DFT results

crystal, symmetry, theory, result
dibismuth trisulfate, C2/c, r2SCAN, net moment per formula unit 0.00 μB
L12 IrMn₃, -, rVV10, total spin moment 1.30 μB/formula unit
CuIn3SnP4, R3m, r2SCAN+rVV10, magnetic moment per formula unit 0.00 μB
Be₃₂V₂Ta₇Mg₂C₂₆, P4/mmm, r2SCAN, total spin moment 0.00 μB per formula unit